Calculated properties

Q: What does DFT-r2SCAN give for Pb3CdSn2Te6 (space group Amm2)?
A: The formation energy is -0.4 eV/atom.

Q: What does r²SCAN+rVV10 give for NaInSn2Br6 (sodium indium tin bromide) (space group P1, no. 1)?
A: The formation energy is -1.0 eV/atom.

Q: What does r²SCAN+rVV10 give for amorphous Sn50In25Zn25 oxide (remark: a learned potential made the glass)?
A: The harmonic specific heat at 500 K is 0.453 J/(g K) and the harmonic specific heat at 600 K is 0.466 J/(g K).

Q: What does DFT-r2SCAN give for HfMoAs (hafnium molybdenum arsenide) (space group P-62m, no. 189)?
A: The total DOS at the Fermi energy calculated with SOC is 0.34 per eV per atom.

Task: estimate the DFT-PBEsol result for Be2HgZnTeSe3 (space group Cm, no. 8) ((001) biaxial strain, ε∥ = +1.6%, ε⊥ = 0).
Answer: CBM effective mass 0.09 mₑ

Q: What does DFT-r2SCAN give for TaV4W3 (space group Pmmm)?
A: The reflectivity at 450 nm is 54 %, the reflectivity at 550 nm is 55 %, the reflectivity at 633 nm is 54 % and the reflectivity at 650 nm is 54 %.

Q: What does DFT-HSE06 give for Cu3Si2 (copper silicide) (space group C2/m, no. 12) (same cell size and shape as Cu3Ga2)?
A: The density of electronic states g(E) within roughly 0.2 eV on either side of the Fermi level is 0.253 states/eV per atom.

Task: estimate the PET-OMat-S (machine-learned potential) result for SrNiCuSi (strontium nickel copper silicide) (space group P-6m2, no. 187).
Answer: polycrystalline shear modulus in the Voigt-Reuss-Hill approximation 32.29 GPa, Young's modulus E in the Hill approximation 84.04 GPa, elastic stiffness coefficient c11 168.9 GPa, elastic stiffness coefficient c12 60.78 GPa, elastic stiffness coefficient c13 26.66 GPa and elastic stiffness coefficient c33 100.7 GPa

Task: estimate the DFT-r2SCAN result for ScHf3As4 (space group I4/mmm).
Answer: nearest-neighbour bond length d(Sc–As) 2.69 Å and nearest-neighbour bond length d(Hf–As) 2.70 Å

Task: estimate the r²SCAN+U result for the (01-1) facet of BaMoF6 (barium molybdenum fluoride) (space group P-1, no. 2) (terminated by F over F, F and BaMo).
Answer: E − E_VBM of occupied surface states 0.17 eV and directionally averaged tensile surface stress 0.5 N/m

Q: What does r²SCAN+U give for Sr2YWO6 (strontium yttrium tungsten oxide) (space group P21/c, no. 14)?
A: The elastic stiffness C44 is 59.0 GPa, the elastic stiffness C55 is 69.3 GPa, the elastic stiffness C66 is 89.6 GPa, the elastic stiffness C15 is -0.4 GPa, the elastic stiffness C25 is 3.6 GPa and the elastic stiffness C35 is -7.1 GPa.

Q: What does DFT-r2SCAN give for Ba2SnO2Se2 (space group I4/mmm) (at 300 K)?
A: The κph is 4.1 W/m·K, the isotopically pure lattice thermal conductivity is 4.1 W/m·K, the lattice thermal conductivity at a grain size of 100 nm is 2.7 W/m·K, the lattice heat diffusivity is 2.4 mm²/s, the isochoric heat capacity per unit volume is 1.72 MJ/(m³ K) and the heat-capacity-weighted anharmonic linewidth-to-frequency ratio in percent is 5.1.

Q: What does DFT-r2SCAN give for Ti4CSb2 (space group Pbam, no. 55)?
A: The plasma frequency is 2.82 eV, the vF,rms is 2.81 ×10⁵ m/s, the product of electrical resistivity ρ and carrier mean free path λ is 18.7 ×10⁻¹⁶ Ω m², the minimum plasma energy ħω_p is 2.14 eV, the highest plasma frequency ωp in any direction is 3.58 eV and the ρ0λ along the best axis is 11.3 ×10⁻¹⁶ Ω m².

Q: What does DFT-r2SCAN give for LaMn2Si2 (lanthanum manganese silicide) (space group I4/mmm, no. 139)?
A: The volume-specific absorption cross-section σ_abs/V of a small sphere in H₂O (400–700 nm) is 13 μm²/μm³ and the volume-specific absorption cross-section σ_abs/V of a small sphere in H₂O (700–1350 nm) is 4.2 μm²/μm³.

Q: What does DFT-r2SCAN give for TiMoTaO6 (titanium molybdenum tantalum oxide) (space group P-31c, no. 163) (+1.5% [11-20] uniaxial strain)?
A: The theoretical band-gap energy is 0.6 eV.

Task: estimate the DFT-r2SCAN result for Zr3CoRu2 (space group P4/mmm).
Answer: DOS(EF) 0.45 per eV per atom

Q: What does DFT-PBEsol give for Fe8B3C (space group P422, no. 89)?
A: The density of electronic states g(E) within roughly 0.4 eV on either side of the Fermi level is 0.875 states/eV per atom, the spin polarization around the Fermi energy is -9.15 % and the largest atomic spin magnetic moment is 1.723 μ_B.

Q: What does DFT-r2SCAN give for the (101) facet of BaCrS2 (barium chromium sulfide) (space group P4/nmm, no. 129) (terminated by Ba over S)?
A: The γ_surf is 0.7 J/m2.

Task: estimate the DFT-r2SCAN result for CaPd(BO3)2 (space group R-3, no. 148) (T/K = 300).
Answer: 3rd-order/2nd-order force ratio in percent for thermal displacements with classical statistics 14, percentage share of four-phonon interactions in the scattering of heat-conducting phonons 5 and tunnelling contribution as a percentage of thermal conductivity 2

Q: What does DFT-r2SCAN give for Ba2NF (space group P-3m1, no. 164)?
A: The average QTAIM atomic volume of Ba is 26.9 Å³, the average QTAIM atomic volume of N is 18.5 Å³ and the average QTAIM atomic volume of F is 16.6 Å³.

Task: estimate the r²SCAN+rVV10 result for CrTeBr (space group P3m1, no. 156).
Answer: volume per atom 27 Å³ per atom

Task: estimate the HSE06 + SOC result for CB electrons in ScAuGe (scandium gold germanide) (space group P63mc, no. 186).
Answer: S (900 K, doping 1e+18 cm⁻³) 10 uV/K, S (900 K, doping 1e+19 cm⁻³) 9 uV/K, S (900 K, doping 1e+20 cm⁻³) 2 uV/K and S (900 K, doping 1e+21 cm⁻³) -49 uV/K

Q: What does DFT-HSE06 give for Li8PbHg4Sn3Te16 (space group P-4m2, no. 115)?
A: The theoretical band-gap energy is 0.8 eV.

Task: estimate the r²SCAN + SOC result for CB electrons in CaAl2Te4 (calcium aluminum telluride) (space group P4/nbm, no. 125).
Answer: maximum power factor per unit relaxation time (PF/τ) for Seebeck magnitudes ≥ 100 μV/K at 300 K 3.4 ×10¹⁰ W/(m K² s)

Q: What does DFT-r2SCAN give for Fe2TeS3 (space group Pm)?
A: The shear modulus μ is 35.3 GPa, the elastic modulus (E) is 88.1 GPa, the Poisson's ratio (μ) is 0.25, the ρ is 4.85 g/cc, the bulk modulus is 55.6 GPa and the universal anisotropic index is 1.1.

Task: estimate the DFT-r2SCAN result for Sr2CuGe3 (strontium copper germanide) (space group Fmmm, no. 69).
Answer: theoretical band-gap energy 0.0 eV

Task: estimate the r²SCAN with HSE06 band edges result for an arsenic antisite on the aluminum site (As_{Al}) in InAl3As4 (indium aluminum arsenide) (space group P-43m, no. 215).
Answer: (1-/2-) thermodynamic transition level above the valence band edge 2.15 eV and (1-/2-) thermodynamic transition level below the conduction band edge 0.03 eV

Q: What does r²SCAN + SOC give for MgSiAsP (space group I212121)?
A: The thermopower of the undoped material at 900 K assuming DOS-proportional scattering is -767 uV/K.

Q: What does r²SCAN+rVV10 give for CsErHgS3 (cesium erbium mercury sulfide) (space group Cmcm, no. 63)?
A: The CBM effective mass is 0.39 mₑ.

Task: estimate the DFT-r2SCAN result for Ca6ZnGa intermetallic (space group I4/mmm, no. 139).
Answer: magnitude of CQ(Ga) 4.96 MHz and highest Ga NQR frequency 2.48 MHz

Q: What does PET-OMat-S+D3(BJ) (machine-learned potential) give for a substitutional germanium impurity at the gallium site (Ge_{Ga}) (next to 1 As and 3 Sb) in InGa3As3Sb (space group P3m1, no. 156) (on 1 of 12 sublattice sites)?
A: The substitution energy is 0.6 eV.

Task: estimate the r²SCAN + SOC result for CB electrons in calcium magnesium nitride (space group P-3m1, no. 164).
Answer: (PF/τ)_max (300 K) 13 ×10¹⁰ W/(m K² s), (PF/τ)_max (600 K) 41 ×10¹⁰ W/(m K² s) and (PF/τ)_max (900 K) 73 ×10¹⁰ W/(m K² s)